With optB88-vdW, we obtain for SnGeSe4 [C2/m] a volume of the conventional unit cell of 308.7 Å³ and a number of atoms in the cell of 12.
Calculations on orthorhombic CoRuNi$_3$Si$_{10}$ [Imm2, no. 44] with LDA yield a volume of the conventional unit cell of 390.3 Å³, a number of formula units Z of 2 and a volume per atom of 13.01 Å³.
With r²SCAN, we obtain for ScNiRuAl [Pmmm] a volume of the conventional unit cell (Z = 1) of 56.60 Å³.
Calculations on SrCa2Ga4 [Immm] with SevenNet-0 (machine-learned potential) yield a volume of the conventional unit cell (14 atoms) of 371.5 Å³.
Calculations on filled skutterudite BaIr$_4$As$_{12}$ with r²SCAN yield a volume of the conventional unit cell (Z = 2) of 646.0 Å³.
Calculations on rhombohedral Ni$_6$Fe$_3$Se$_4$S$_4$ [R3m, no. 160] with PBE yield a volume of the conventional unit cell (hexagonal axes) of 780.8 Å³ and a number of formula units Z of 3.
Calculations on rhombohedral Rb$_4$HgP$_2$ [R$\bar{3}$m, no. 166] with PBEsol yield a volume of the conventional unit cell (hexagonal axes) of 816.9 Å³ and a number of formula units Z of 3.
With HSE06, we obtain for LiCrF4 [Cmmm] a volume of the conventional unit cell of 131.3 Å³, a number of formula units Z of 2 and a volume per atom of 10.94 Å³.
With LDA, we obtain for hexagonal ordered Si$_{0.5}$Sn$_{0.5}$ [P6$_3$mc, no. 186] a volume of the conventional unit cell (16 atoms) of 413.8 Å³.
Calculations on hexagonal TaNb$_2$WS$_8$ [P$\bar{6}$m2, no. 187] with GFN1-xTB (tight binding) (remark: doubtful: it relaxed to a cell whose proportions differ from the given one's by over 8%) yield a volume of the conventional unit cell (12 atoms) of 199.7 Å³.
Calculations on K2Y2US6 [No. 12] with r2SCAN+rVV10 yield a volume of the conventional unit cell of 615.3 Å³ and a number of formula units Z of 2.
Calculations on tetragonal Rb$_4$AsCl [I4$_1$/amd, no. 141] with r2SCAN+rVV10 yield a volume of the conventional unit cell (24 atoms) of 1028 Å³.
Calculations on cubic Ta$_6$BeGe [Pm$\bar{3}$, no. 200] with r²SCAN yield a volume of the conventional unit cell of 133.2 Å³ and a number of formula units Z of 1.
Calculations on Pd [Fm-3m] with MEAM (force field) yield a volume of the conventional unit cell (4 atoms) of 58.82 Å³.
With PET-OMAD-S (machine-learned potential), we obtain for rhombohedral Pb$_4$CdSTe$_4$ [R3m, no. 160] a volume of the conventional unit cell (hexagonal axes, 30 atoms) of 912.9 Å³.
Calculations on trigonal Hf$_3$V$_2$CN$_4$ [P3m1, no. 156] with PBEsol yield a volume of the conventional unit cell of 105.6 Å³, a number of atoms in the cell of 10 and a volume per atom of 10.56 Å³.
With r2SCANh, we obtain for Ag2MgSiTe4 [I-4] a volume of the conventional unit cell (Z = 2) of 499.2 Å³ and a volume per atom of 31.20 Å³.
With r²SCAN, we obtain for YCu4P3 [P4/nmm] a volume of the conventional unit cell (Z = 2) of 233.6 Å³.
Calculations on monoclinic MgMnTi(PO$_4$)$_3$ [Cc, no. 9] with r2SCAN+U yield a volume of the conventional unit cell (Z = 4) of 864.0 Å³.
With GFN1-xTB (tight binding), we obtain for rhombohedral Al$_2$PAs [R3m, no. 160] a volume of the conventional unit cell (hexagonal axes) of 257.4 Å³ and a number of formula units Z of 3.
Calculations on antiperovskite Sc$_3$InB [Pm$\bar{3}$m, no. 221] with r²SCAN yield a volume of the conventional unit cell of 103.0 Å³ and a number of atoms in the cell of 5.
Calculations on chalcopyrite CuInTe$_2$ with r2SCAN0 yield a volume of the conventional unit cell of 481.6 Å³ and a number of atoms in the cell of 16.
With PBEsol, we obtain for orthorhombic CsK$_2$Cl$_3$ [Immm, no. 71] a volume of the conventional unit cell (12 atoms) of 410.1 Å³ and a volume per atom of 34.17 Å³.
With BLYP+D3(BJ), we obtain for orthorhombic BaO$_4$Br$_2$ [Ccce, no. 68] a volume of the conventional unit cell of 535.0 Å³ and a number of atoms in the cell of 28.